Simulation summary

r²SCAN gives RhInSb (F-43m) a unit cell volume (Z = 4) of 256.0 Å³.

SevenNet-0+D3(BJ) (machine-learned potential) gives YZr2NbO8 (I-4) a cell volume V (Z = 2) of 285.5 Å³.

SCAN gives LuAlSn (P-6m2) a conventional cell volume (Z = 1) of 65.51 Å³ and a volume per atom of 21.84 Å³.

PET-OMAD-S (machine-learned potential) gives Ge2BiSc3Te8 (Pm) a volume of the unit cell of 432.3 Å³ and a number of atoms in the cell of 14.

r²SCAN predicts that KAsTe2 (C2/c) has a unit-cell volume (Z = 4) of 629.4 Å³.

MACE-MPA-0+D3(BJ) (machine-learned potential) predicts that ordered Ti0.5Zr0.5O2 (I-4m2) has a cell volume of 158.3 Å³ and a number of atoms in the cell of 12.

PBEsol gives MgCdZnTe3 (Cm) a unit-cell volume of 381.1 Å³ and a number of formula units Z of 2.

HSE06 gives ordered Ba1.5Sr0.5ZnPSb (Pm) a conventional cell volume (10 atoms) of 333.3 Å³.

r²SCAN gives KAlRu2O6 (Imm2) a unit-cell volume (20 atoms) of 215.9 Å³.

HSEsol gives Ga2AlInP3As (Cm) a unit-cell volume of 347.6 Å³ and a number of formula units Z of 2.

r²SCAN predicts that CaBi2O4 (Imma) has a unit cell volume of 474.9 Å³, a number of formula units Z of 4 and a volume per atom of 16.96 Å³.

PBEsol predicts that Zr2MoSi6 (C222) has a unit cell volume of 272.5 Å³ and a number of atoms in the cell of 18.

RPBE gives ScAlN2 (R-3m) a conventional cell volume (hexagonal axes) of 121.7 Å³ and a number of formula units Z of 3.

r2SCAN+rVV10 predicts that ordered SrSe0.5S0.5 (I41/amd) has a unit cell volume (16 atoms) of 461.1 Å³.

r²SCAN gives K2InAlF8 (P1) a volume of the conventional unit cell (12 atoms) of 185.0 Å³ and a volume per atom of 15.42 Å³.

r²SCAN gives SrGeOS2 (P212121) a cell volume of 464.0 Å³ and a number of formula units Z of 4.

r²SCAN gives CaGe4O9 (P321) a unit cell volume (42 atoms) of 514.5 Å³ and a volume per atom of 12.25 Å³.

PBE+D3(BJ) gives Ga2SeS (R3m) a unit-cell volume (hexagonal axes) of 274.1 Å³, a number of formula units Z of 3 and a volume per atom of 22.85 Å³.

PBEsol+D3(BJ) predicts that InGeS3 (P-31m) has a conventional cell volume of 212.2 Å³ and a number of atoms in the cell of 10.

PBEsol gives Hf2Pt2GaBi (Fdd2) a cell volume of 989.7 Å³ and a number of atoms in the cell of 48.

PBE predicts that La2CuPO2 (P63/mmc) has a cell volume (Z = 2) of 216.5 Å³.

r²SCAN predicts that ZnSnBr6 (R-3) has a cell volume (hexagonal axes, Z = 3) of 675.8 Å³.

PBEsol predicts that Ti2NbCoSi4 (Pmmm) has a unit cell volume (Z = 1) of 108.6 Å³.

r²SCAN gives Ge3TeI2Br2 (C2) a cell volume V (16 atoms) of 535.4 Å³.

PBE gives SnSi2 (P6/mmm) a volume of the conventional unit cell (Z = 1) of 61.15 Å³ and a volume per atom of 20.38 Å³.

SevenNet-0 (machine-learned potential) gives CdGa2HfO6 (P-6m2) a unit cell volume (Z = 1) of 130.7 Å³.

PBEsol gives Ru2Pt (P-62m) a cell volume V (6 atoms) of 83.28 Å³.

r²SCAN gives La8Al2Ge (C2/m) a unit-cell volume (Z = 2) of 687.6 Å³.

SevenNet-0 (machine-learned potential) gives LuHfGe4 (Pm) a unit cell volume (6 atoms) of 115.3 Å³ and a volume per atom of 19.22 Å³.

HSE06 predicts that CaIn2Sb (P4/mmm) has a unit cell volume of 109.2 Å³, a number of formula units Z of 1 and a volume per atom of 27.31 Å³.

r²SCAN predicts that Sc4PS3 (Cmmm) has a conventional cell volume (Z = 2) of 288.2 Å³.

r²SCAN gives Mg3Au2Zn (Cmmm) a unit cell volume of 207.8 Å³ and a number of formula units Z of 2.